When AuBa2N in R-3m is calculated with r2SCAN + spin-orbit coupling (remark: The undoped crystal's own electrons and holes change the coefficient by 10 μV/K or more up to 10¹⁸ per cm³ at 600 K and up to 10¹⁹ at 900 K, and the second set's often at heavier doping and lower temperature too. Those values, of which some even have their sign reversed, hang on the gap, and on giving electrons and holes the same relaxation time. r2SCAN usually makes a gap too narrow. HSE06 gives these bands a gap of 0.93 eV), the σaa/τ at zero doping and T = 600 K is 0.034 ×10¹⁸ per Ω m s, the σaa/τ at zero doping and T = 900 K is 0.50 ×10¹⁸ per Ω m s, the ratio of c-axis electrical conductivity to relaxation time at 600 K without doping is 0.029 ×10¹⁸ per Ω m s and the ratio of c-axis electrical conductivity to relaxation time at 900 K without doping is 0.41 ×10¹⁸ per Ω m s.
We ran HSE06 + spin-orbit coupling on GaSrSbO in P63mc and found that its σaa/τ at zero doping and T = 900 K is 0.0018 ×10¹⁸ per Ω m s and its ratio of c-axis electrical conductivity to relaxation time at 900 K without doping is 6.4e-05 ×10¹⁸ per Ω m s.
We ran HSE06 + spin-orbit coupling on PdSi3P2 in P1 and found that its intrinsic conductivity normalised by the scattering time τ along the axis of highest σ at room temperature is 0.0025 ×10¹⁸ per Ω m s, its intrinsic conductivity normalised by the scattering time τ along the axis of highest σ at 600 K is 0.25 ×10¹⁸ per Ω m s, its intrinsic conductivity normalised by the scattering time τ along the axis of highest σ at 900 K is 1.5 ×10¹⁸ per Ω m s, its undoped σ/τ along the second-best conducting axis at room temperature is 0.0021 ×10¹⁸ per Ω m s, its undoped σ/τ along the second-best conducting axis at 600 K is 0.21 ×10¹⁸ per Ω m s and its undoped σ/τ along the second-best conducting axis at 900 K is 1.2 ×10¹⁸ per Ω m s.
When Sb2Se3 (antimony triselenide) in P21/m is calculated with HSE06 + spin-orbit coupling, the intrinsic conductivity normalised by the scattering time τ along the axis of highest σ at 600 K is 0.084 ×10¹⁸ per Ω m s, the intrinsic conductivity normalised by the scattering time τ along the axis of highest σ at 900 K is 0.57 ×10¹⁸ per Ω m s, the undoped σ/τ along the second-best conducting axis at 600 K is 0.060 ×10¹⁸ per Ω m s and the undoped σ/τ along the second-best conducting axis at 900 K is 0.39 ×10¹⁸ per Ω m s.